| Formula | Space group | Functional | Result |
|---|---|---|---|
| CaCoIr2B2 | Cmmm | r²SCAN | unit-cell volume 148.8 Å³; number of formula units Z 2 |
| monoclinic GaB<sub>5</sub>N<sub>3</sub>As<sub>3</sub> | Cm | GGA-PBEsol | unit-cell volume (Z = 2) 252.4 Å³ |
| zinc-blende SiGe | F-43m | Tersoff (force field) | unit-cell volume 170.2 Å³; number of atoms in the cell 8; volume per atom 21.27 Å³ |
| cubic MgTlBi | F-43m | GGA-PBEsol | unit-cell volume (Z = 4) 352.1 Å³ |
| cubic CsLiSO<sub>4</sub> | F-43m | SevenNet-0 (machine-learned potential) | unit-cell volume 495.5 Å³; number of atoms in the cell 28 |
| rhombohedral Zn<sub>5</sub>S<sub>2</sub>Se<sub>2</sub>Te | R3m | Stillinger-Weber (force field) | unit-cell volume (hexagonal axes) 690.9 Å³; number of formula units Z 3 |
| Ni2CuIn | P4/mmm | HSE12s | unit-cell volume 52.16 Å³; number of formula units Z 1; volume per atom 13.04 Å³ |
| orthorhombic MgZn<sub>2</sub>Se<sub>3</sub> | Imm2 | r2SCAN+rVV10 | unit-cell volume (Z = 2) 283.2 Å³ |
| tetragonal MgGeAs<sub>2</sub> | I-42d | GGA-PBEsol | unit-cell volume 393.6 Å³; number of atoms in the cell 16 |
| Na2CdTiO4 | I-4 | r²SCAN | unit-cell volume (Z = 2) 239.6 Å³ |
| rhombohedral CoNiSi<sub>4</sub> | R-3m | SevenNet-0 (machine-learned potential) | unit-cell volume (hexagonal axes) 235.9 Å³; number of formula units Z 3 |
| orthorhombic VCr<sub>2</sub>B<sub>2</sub> | Cmmm | r²SCAN | unit-cell volume (20 atoms) 181.8 Å³ |